First-principles data

Crystal  Symmetry  Method  Remark  Result
Mn4Al3Si5  C2  r²SCAN  -  maximum magnetic moment on an individual atom 1.55 Bohr magnetons; magnetization 0.00 T
HfRu5Cu2  Pma2  r²SCAN  the magnetic order is undecided  maximum magnetic moment on an individual atom 0.47 Bohr magnetons; magnetization 0.06 T; unsigned degree of spin polarisation at E_F 5 %; ferromagnetic stabilization energy relative to the lowest competing magnetic order 0.0 meV per magnetic atom
Mg3MnTe4  I-42m  r²SCAN  -  maximum magnetic moment on an individual atom 4.43 Bohr magnetons; magnetization 0.00 T; ferromagnetic stabilization energy relative to the lowest competing magnetic order -2 meV per magnetic atom
Ba2CaY2C3  P21/m  r²SCAN  -  maximum magnetic moment on an individual atom 0.10 Bohr magnetons; magnetization 0.00 T; unsigned degree of spin polarisation at E_F 0.00 %